r2SCAN predicts that ordered Sn₀.₅Ge₀.₅S₀.₅Te₀.₅ (Cm) has a hole mass (harmonic mean over directions) of 0.286 m_e. LAK gives Pb₃Ge₅Se₂Te₆ (Cm) (uniaxially strained by +1% along [100]) (remark: doubtful) a hole mass (harmonic mean over directions) of 0.301 m_e. PBEsol gives ordered K₃AgI₀.₅Br₁.₅ (C2) (remark: doubtful) a hole mass (harmonic mean over directions) of 1.718 m_e. r2SCAN+D4 gives C₄H₁₀N₂O₂ (Pnma) a hole mass (harmonic mean over directions) of 3.195 m_e. r2SCAN gives ZnAlSbS (R3m) (remark: doubtful: the gap is so narrow that the bands may be inverted) a hole mass (harmonic mean over directions) of 0.226 m_e. PBEsol+U gives LiHfNO (Pmmn) (remark: doubtful) a hole mass (harmonic mean over directions) of 0.421 m_e. PBEsol+D3(BJ) gives SiH₂Br₂ (C2/c) (at 6 GPa) a hole mass (harmonic mean over directions) of 1.287 m_e. PBEsol+D3(BJ) gives P₄SO₆ (P2₁/c) a hole mass (harmonic mean over directions) of 1.068 m_e. r2SCAN predicts that SrZrO₂Te (P4mm) (remark: doubtful) has a hole mass (harmonic mean over directions) of 0.801 m_e. TASK gives TiSiO₄ (titanium orthosilicate) (I4₁md) a hole mass (harmonic mean over directions) of 1.463 m_e. TASK predicts that YbFCl (P4/nmm) (at 3 GPa) (remark: doubtful) has a hole mass (harmonic mean over directions) of 1.426 m_e. PBEsol predicts that Al₃BP₃Sb (Amm2) has a hole mass (harmonic mean over directions) of 0.293 m_e.